{"formula": "Ta2RhAu", "sg": "Pmmm", "xc": "r2SCAN", "absorptive part of the interband relative permittivity at 3 eV": 13, "absorptive part of the interband relative permittivity at 5 eV": 12}
{"formula": "ZnGe2P", "sg": "Pmm2", "xc": "r2SCAN", "absorptive part of the interband relative permittivity at 0.5 eV": 8.5, "absorptive part of the interband relative permittivity at 0.75 eV": 5.6, "absorptive part of the interband relative permittivity at 1 eV": 5.9, "absorptive part of the interband relative permittivity at 1.25 eV": 5.3, "absorptive part of the interband relative permittivity at 1.5 eV": 3.6, "absorptive part of the interband relative permittivity at 2 eV": 6.6}